1. PdCo3Ni3 in R3m: r2SCAN meta-GGA cell volume V (hexagonal axes, Z = 3) 238.8 Å³
2. NaLa2TlSeS3 in Pm: r2SCAN meta-GGA cell volume V 229.1 Å³, number of formula units Z 1